DFT results

* CuGe$_{2}$As$_{3}$ [Imm2, orthorhombic]: r2SCAN meta-GGA normalized first moment of the occupied As 4s projected density of states about E$_{F}$ -11.81 eV, As 4p electron count per atom (filled states) 3.6, normalized first moment of the occupied As 4p projected density of states about E$_{F}$ -4.07 eV
* ScSnTe3 [P21/m]: r2SCAN+rVV10 normalized first moment of the occupied Te 5s projected density of states about E$_{F}$ -10.83 eV, Te 5p electron count per atom (filled states) 4.4, normalized first moment of the occupied Te 5p projected density of states about E$_{F}$ -2.22 eV